Calculated properties

Formula; Space group; Theory; Result
Ba₂LaGeS₅; #36; r2SCAN+rVV10; "N_5d(E_F) of Ba in states/(eV·Ba atom) 0.006; N_5d(E_F) of La in states/(eV·La atom) 0.009; N_4f(E_F) of La in states/(eV·La atom) 0.002; N_4s(E_F) of Ge in states/(eV·Ge atom) 0.096; N_4p(E_F) of Ge in states/(eV·Ge atom) 0.067; N_3p(E_F) of S in states/(eV·S atom) 0.027"
Ca6Ag3Si5; Cm; DFT (r2SCAN); "N_3d(E_F) of Ca in states/(eV·Ca atom) 0.33; N_4d(E_F) of Ag in states/(eV·Ag atom) 0.055; N_3p(E_F) of Si in states/(eV·Si atom) 0.39"
CaRhPdAl₅; #44; DFT (r2SCAN); "N_3d(E_F) of Ca in states/(eV·Ca atom) 0.34; N_4d(E_F) of Rh in states/(eV·Rh atom) 0.46; N_4d(E_F) of Pd in states/(eV·Pd atom) 0.17; N_3p(E_F) of Al in states/(eV·Al atom) 0.38"
Sr₂Pt₁₂Ge₇; #174; DFT (r2SCAN); "N_4d(E_F) of Sr in states/(eV·Sr atom) 0.37; N_5d(E_F) of Pt in states/(eV·Pt atom) 0.33; N_4s(E_F) of Ge in states/(eV·Ge atom) 0.060; N_4p(E_F) of Ge in states/(eV·Ge atom) 0.28"
C16 Zr₂Ni; -; DFT (r2SCAN); "N_4d(E_F) of Zr in states/(eV·Zr atom) 0.98; N_3d(E_F) of Ni in states/(eV·Ni atom) 0.37"
La₂YGa; #63; DFT (r2SCAN); "N_5d(E_F) of La in states/(eV·La atom) 0.83; N_4f(E_F) of La in states/(eV·La atom) 0.10; N_4d(E_F) of Y in states/(eV·Y atom) 0.94; N_4s(E_F) of Ga in states/(eV·Ga atom) 0.023; N_4p(E_F) of Ga in states/(eV·Ga atom) 0.48"
Mg₂Pd₆Cu; #136; DFT (r2SCAN); "N_4d(E_F) of Pd in states/(eV·Pd atom) 0.17; N_3d(E_F) of Cu in states/(eV·Cu atom) 0.093"
CaPd₃Cu₂; #191; DFT (r2SCAN); "N_3d(E_F) of Ca in states/(eV·Ca atom) 0.11; N_4d(E_F) of Pd in states/(eV·Pd atom) 0.37; N_3d(E_F) of Cu in states/(eV·Cu atom) 0.11"